crystal & space group & system & method & remark & result \\
\hline
Cu$_3$As$_2$O$_8$ & #2 & double counting: following, bands: pbesol, kelvin: 600 & PBEsol+DMFT at 600 K with no U on the anions & - & magnetic-ion PDOS normalized to the total DOS at the poorer DMFT gap edge (0 when the gap is absent or determined by a wide band) 38 % \\
ZnGaInO$_4$ & #10 & vacancy on the indium sublattice adjacent to silicon substituting for gallium, atomically ordered alloy & HSE & Si_Ga–v_In(+2) can rearrange into a lower defect; the host may rearrange around Si_Ga–v_In(+2); a lower state of Si_Ga–v_In(+2) may be missing; Si_Ga–v_In can rearrange into a lower defect; shallow levels aren't counted & maximum stable charge 2 e \\
V3OF11 & P1 & - & r2SCAN+U+rVV10 & - & effective mass of holes within the layers 5.6 m_e; hole DOS effective mass 7.8 m_e; N$_V$ (300 K) 5.5e+20 cm⁻³; energy offset ΔE to the next same-spin valence band 0.00 eV; absolute energy difference between the majority- and minority-spin VBMs 0.22 eV \\
Ni$_3$Fe$_2$VP$_6$O$_{24}$ & #146 & - & r2SCAN+U & - & worst-axis resistivity scaling figure of merit ρ$_0$ × λ 299 ×10⁻¹⁶ Ω m²; spin polarization of the current 100 % \\
TiAl(101) deposited on BaF$_2$(111) & - & - & r2SCAN+rVV10 & this method failed a lab check: a work of adhesion's change between two substrates & ideal work of separation 0.740 J/m^2; interfacial work of adhesion (bounded above by 2γ of the metal) 0.743 J/m^2; Young contact angle θ$_Y$ 130 deg \\
Ba5Cd2Sb4O2 & C2/m & - & r2SCAN+SOC & The undoped crystal's own electrons and holes change the coefficient by 10 μV/K or more up to 10¹⁸ per cm³ at 300 K, up to 10²⁰ at 600 K and up to 10²⁰ at 900 K, and the second set's often at heavier doping and lower temperature too. Those values, of which some even have their sign reversed, hang on the gap, and on giving electrons and holes the same relaxation time. r2SCAN usually makes a gap too narrow. HSE06 gives these bands a gap of 0.37 eV & lowest principal conductivity over scattering time at 300 K without doping 0.035 ×10¹⁸ per Ω m s; lowest principal conductivity over scattering time at 600 K without doping 0.34 ×10¹⁸ per Ω m s; lowest principal conductivity over scattering time at 900 K without doping 0.73 ×10¹⁸ per Ω m s \\
Sr2CaAg4Zn3 & P-4m2 & - & r²SCAN & - & ε″ (interband, 3 eV) 3.8; ε″ (interband, 5 eV) 2.9 \\
InSrCsCl$_6$ & #149 & - & GGA-PBEsol & without LO-TO splitting & ω$_{max}$(Γ) 256 cm⁻¹ \\
Al$_2$RhRu$_2$Mo & #99 & - & GGA-PBEsol & - & N(E) within ~0.2 eV of E$_F$ 0.569 states/eV per atom \\
Ir$_3$Y$_4$ & #166 & - & r²SCAN & - & real part of the dielectric constant at a wavelength of 633 nm -4.9; imaginary dielectric function ε$_2$(633 nm) 19 \\
In$_2$TeSe$_2$ & #109 & - & r2SCAN+rVV10 & - & NN In–Se separation 2.59 Å; NN In–Te separation 2.74 Å \\
ZrHfSi$_2$ & #31 & - & r²SCAN & metallic, and in good metals electrons carry most of the heat & bulk/shear modulus ratio 1.52; v$_l$ 6.08 km s⁻¹; transverse speed of sound 3.60 km s⁻¹; mean acoustic wave velocity 3.98 km s⁻¹; Debye temperature θ$_D$ 459 K; minimum lattice thermal conductivity 1.1 W/(m·K) \\